Simulation summary

r2SCAN+rVV10 run on Lu2Te4O11 [C2/c] finished: maximum Brillouin figure of merit n⁷p²/(ρv) = 660.7 10⁻⁹ m² s/kg, pressure dependence of the mean index of refraction d⟨n⟩/dP = 13.43 10⁻³ per GPa, stress-optical constant C_max = 12.01 per TPa, largest longitudinal-mode acousto-optic figure of merit = 27.3 10⁻¹⁵ s³/kg
r2SCAN+rVV10 run on CaTeO₃ (calcium tellurite) [P2₁/c] finished: maximum Brillouin figure of merit n⁷p²/(ρv) = 652.2 10⁻⁹ m² s/kg, pressure dependence of the mean index of refraction d⟨n⟩/dP = 29.11 10⁻³ per GPa, stress-optical constant C_max = 10.7 per TPa, largest longitudinal-mode acousto-optic figure of merit = 45.2 10⁻¹⁵ s³/kg
r2SCAN+rVV10 run on K2GaAlTe4 [P42/mcm] finished: maximum Brillouin figure of merit n⁷p²/(ρv) = 1676 10⁻⁹ m² s/kg, pressure dependence of the mean index of refraction d⟨n⟩/dP = 51.67 10⁻³ per GPa, stress-optical constant C_max = 38.58 per TPa, largest longitudinal-mode acousto-optic figure of merit = 84.35 10⁻¹⁵ s³/kg
r2SCAN+rVV10 run on RbAlSiTe₄ [Ama2] finished: maximum Brillouin figure of merit n⁷p²/(ρv) = 3257 10⁻⁹ m² s/kg, pressure dependence of the mean index of refraction d⟨n⟩/dP = 112.09 10⁻³ per GPa, stress-optical constant C_max = 110.94 per TPa, largest longitudinal-mode acousto-optic figure of merit = 379.5 10⁻¹⁵ s³/kg
r2SCAN+rVV10 run on RbTl₃(TeO₃)₂ [C2] finished: maximum Brillouin figure of merit n⁷p²/(ρv) = 883.9 10⁻⁹ m² s/kg, pressure dependence of the mean index of refraction d⟨n⟩/dP = 58.27 10⁻³ per GPa, stress-optical constant C_max = 32.3 per TPa, largest longitudinal-mode acousto-optic figure of merit = 147.77 10⁻¹⁵ s³/kg